First-principles data

At the r²SCAN level, Sr2CaZn3Sn4 (P-4m2) shows a field gradient Vzz (Sr) of -2.28 ×10²¹ V/m², a field gradient's asymmetry (Sr) of 0.96, a quadrupole coupling size (Sr) of 16.8 MHz, a highest NQR line (Sr) of 2.58 MHz, a field gradient Vzz (Ca) of -1.89 ×10²¹ V/m² and a field gradient's asymmetry (Ca) of 0.00.